thorium iron carbide ThFeC2 in Amm2, No. 38, (113) surface plane | RPBE | RPBE-calculated nitrogen adsorption energy ΔE_N*: -1.62 eV